## Bi2Te (P-3m1)
r2SCAN+rVV10 results
cell volume V (Z = 3): 314.9 Å³

## Na₂MgPt₃ (No. 166)
DFT-r2SCAN results
unit-cell volume (hexagonal axes): 325.4 Å³
number of formula units Z: 3

## CoO(OH) (No. 12)
DFT-r2SCAN results
unit cell volume: 121.6 Å³
number of formula units Z: 4

## Ca₂SnON₂ (No. 164)
r2SCAN+rVV10 results
volume of the unit cell: 78.96 Å³
number of formula units Z: 1
volume per atom: 13.16 Å³

## In5SnSb3Te (C2221)
r2SCAN+rVV10 results
volume of the conventional unit cell (40 atoms): 1406 Å³
volume per atom: 35.14 Å³

## SrPb2C3O9 (C2)
MACE-MPA-0 (machine-learned potential) results
unit-cell volume: 453.6 Å³
number of formula units Z: 2

## Cu₂CdSiTe₄ (No. 42)
DFT-HSE06 results
unit cell volume: 903.8 Å³
number of atoms in the cell: 32

## Na₂InGaTe₄ (No. 42)
DFT-HSE06 results
cell volume V: 1160 Å³
number of atoms in the cell: 32
volume per atom: 36.25 Å³

## RuCoNi₂ (No. 12)
DFT (LDA) results
volume of the unit cell (Z = 2): 86.31 Å³

## Sn₅Ge₄Pb₃ (No. 156)
SCAN+rVV10 results
cell volume (Z = 1): 379.4 Å³
volume per atom: 31.62 Å³

## CrRuFeAl (No. 216)
DFT-PBEsol results
unit cell volume (Z = 4): 191.6 Å³

## NbVSi (No. 139)
DFT-r2SCAN results
unit-cell volume (12 atoms): 176.5 Å³
volume per atom: 14.71 Å³